Crystal & Symmetry & System & Method & Remark & Result \\
\hline
Zr-Ir-Ag compound Zr4IrAg & P4/mmm, no. 123 & 193Ir Mössbauer effect & r²SCAN & - & Ir isomer shift δ (vs. Ir metal) 1.64 mm/s \\
Ta-Nb compound TaNb & Pm-3m, no. 221 & - & r²SCAN & - & 5d orbital population per Ta atom (occupied states) 3.9; occupied Ta 5d band center relative to the Fermi level -1.63 eV; 4d orbital population per Nb atom (occupied states) 4.3; occupied Nb 4d band center relative to the Fermi level -1.69 eV \\
BiRhTeO6 & P-31c, no. 163 & ion: O, by: vacancy, directions: 1 & r2SCAN (on a learned potential's structures, which DFT didn't relax again where its forces were small, with any size correction from that potential's own relaxations) & - & V_O hopping barrier E_mig for the easiest percolating pathway 1.60 eV \\
thallium calcium zirconium fluoride (TlCaZrF7) & Cmcm, no. 63 & - & r²SCAN & - & average partial charge on thallium by Bader partitioning 0.92 e; average partial charge on calcium by Bader partitioning 1.70 e; average partial charge on zirconium by Bader partitioning 2.89 e; average partial charge on fluorine by Bader partitioning -0.79 e \\
La-Ir-Au compound La2IrAu & P21/m, no. 11 & - & r²SCAN & - & PDOS(EF) of lanthanum 5d orbitals per eV per atom of La 0.84; PDOS(EF) of lanthanum 4f orbitals per eV per atom of La 0.077; PDOS(EF) of iridium 5d orbitals per eV per atom of Ir 0.18; PDOS(EF) of gold 5d orbitals per eV per atom of Au 0.052 \\
titanite-type CaAlSiO4F & - & Si vacancy & HSE & further charges may be stable & E(+2/+1) - E_VBM 2.15 eV; E_CBM - E(+2/+1) 5.12 eV; E(+1/−2) - E_VBM 2.72 eV; E_CBM - E(+1/−2) 4.55 eV \\
Nb-Rh compound Nb5Rh & Cmmm, no. 65 & - & r²SCAN & - & shear modulus G 61.5 GPa; elastic modulus (E) 167 GPa; ν 0.36; density 9.14 g/cm3; inverse volume compressibility 196 GPa; universal anisotropy index A^U 0.45 \\
barium magnesium bismuth antimonide (BaMgBiSb) & I4/mmm, no. 139 & - & r2SCAN+rVV10 & - & average partial charge on barium by Bader partitioning 1.28 e; average partial charge on magnesium by Bader partitioning 1.54 e; average partial charge on bismuth by Bader partitioning -0.59 e; average partial charge on antimony by Bader partitioning -2.24 e \\
TiZrCN & R3m & - & SCAN & - & atomic volume 11.2 Å³/atom \\
manganese indium chromium sulfide (MnIn2Cr2S6) & C2/m, no. 12 & - & r²SCAN & - & average phonon frequency 187 1/cm; Debye temperature from the mean phonon frequency 358 K; widest gap in the phonon density of states 0 1/cm; zero-point energy correction 34.7 meV per atom; isochoric specific heat capacity (298 K) 0.438 J/g·K \\
copper iron aluminum oxide (Cu2FeAlO4) & P-3m1, no. 164 & - & HSE & - & magnitude of the largest Fe magnetic moment within atomic spheres 4.01 μB; magnitude of the largest O magnetic moment within atomic spheres 0.28 μB \\
In4AsP3 & P-43m, no. 215 & substitutional Se impurity at the P site, at the allowed chemical potentials that minimize its formation energy & r2SCAN+rVV10 with HSE06 band edges & further charges may be stable & formation energy with the Fermi level at midgap -0.18 eV \\
Fr2Rb2OAt2 & I4/mmm & - & r2SCAN+rVV10 & - & zz component of the O electric-field-gradient tensor in its principal axis system -1.19 ×10²¹ V/m²; asymmetry parameter η of the O EFG tensor 0.00; magnitude of e²qQ/h at the O site 0.739 MHz; highest nuclear quadrupole resonance frequency of oxygen 0.222 MHz; zz component of the At electric-field-gradient tensor in its principal axis system -3.85 ×10²¹ V/m²; asymmetry parameter η of the At EFG tensor 0.00 \\
Fr-Ag-Bi compound Fr5AgBi2 & R-3m, no. 166 & - & r2SCAN+rVV10 & - & hull distance 0.0 meV per atom; density 6.96 g/cm3; formation enthalpy with spin-orbit coupling -0.438 eV/atom \\
AlSiTe3 & P-31m & - & r2SCAN + spin-orbit coupling & The undoped crystal's own electrons and holes change the coefficient by 10 μV/K or more up to 10¹⁸ per cm³ at 900 K, and the second set's often at heavier doping and lower temperature too. Those values hang on the gap, and on giving electrons and holes the same relaxation time. r2SCAN usually makes a gap too narrow. HSE06 gives these bands a gap of 1.47 eV & intrinsic S at 600 K -256 μV K⁻¹; intrinsic S at 900 K -308 μV K⁻¹ \\
vanadium chromium boride (VCrB4) & Immm, no. 71 & - & r²SCAN & - & ⟨μ_spin(V)⟩ including induced moments 0.64 μB; ⟨μ_spin(Cr)⟩ including induced moments 1.93 μB \\
Y5Ga3 & P4/ncc & - & r²SCAN & - & PDOS(EF) of yttrium 4d orbitals per eV per atom of Y 0.86; PDOS(EF) of gallium 4s orbitals per eV per atom of Ga 0.019; PDOS(EF) of gallium 4p orbitals per eV per atom of Ga 0.24 \\
zirconium titanium carbide (Zr2TiC) & P-6m2, no. 187 & - & r2SCAN+SOC & - & heat of formation -0.51 eV/atom \\
zirconium nickel phosphide (Zr2NiP) & Amm2, no. 38 & - & r²SCAN & - & electrical resistivity at 300 K 63.6 micro-ohm cm \\
Y6Sn2SbSe3 & C2/m, no. 12 & - & r2SCAN+rVV10 & - & heat of formation -1.57 eV/atom \\
silver chromium oxide (AgCr2O6) & P-1, no. 2 & - & r2SCAN+U shifted to the HSE06 gap & - & RI at 589 nm (vibration direction 18° from a) 2.46; refractive index at 589 nm in a direction 25° from the b axis 2.77; refractive index (589 nm, 36° from c) 3.13 \\
inverse spinel MgGa2O4 & Imma & Li on Mg's site, in the growth that favours it most & r2SCAN with HSE06 band edges & further charges may be stable & formation energy with the Fermi level at midgap 1.16 eV \\
Ca2Al3GaTe8 & Pm & - & evGW0@PBEsol & - & theoretical band gap 2.00 eV \\
Eu2Ti2O7 pyrochlore & - & - & r²SCAN & - & incompressibility 191 GPa \\
Cr-Pt-Cu compound CrPt8Cu2 & C2/m, no. 12 & - & r²SCAN & - & average partial charge on chromium by Bader partitioning 1.20 e; average partial charge on platinum by Bader partitioning -0.26 e; average partial charge on copper by Bader partitioning 0.42 e \\
D0a MoNi3 & - & - & r²SCAN & - & density of states N(E) averaged over approximately EF ± 0.2 eV 0.734 states/eV per atom \\
Ta-Ru-Pt compound Ta2RuPt & P4/mmm, no. 123 & - & r²SCAN & - & average partial charge on tantalum by Bader partitioning 1.17 e; average partial charge on ruthenium by Bader partitioning -0.78 e; average partial charge on platinum by Bader partitioning -1.56 e \\
SrMg2ZnGa & I4mm & - & r²SCAN & - & ε2^inter(3 eV) 8.1; ε2^inter(5 eV) 3.3 \\
Rb3BS3 & P21/c, no. 14 & - & r2SCAN+rVV10 & - & vibrational free energy at 50 K 38 meV per atom; vibrational free energy at 100 K 32 meV per atom; vibrational free energy at 200 K 7 meV per atom; vibrational free energy at 298 K -27 meV per atom; vibrational free energy at 600 K -173 meV per atom; vibrational free energy at 1000 K -424 meV per atom \\
indium gallium selenide (InGaSe2) & - & ultrathin sheet & r2SCAN+D3(BJ) & doubtful & EA 4.03 eV \\
Mn5Si3O12 garnet & - & - & r2SCAN+rVV10 & - & effective isotropic shear modulus μ 44.7 GPa; polycrystalline Young's modulus E 123 GPa; isotropic Poisson ratio ν 0.376 \\
WCoCu & Imm2 & - & HSE & - & min. optical phonon freq. at Γ (imag. as negative) 134.3 1/cm \\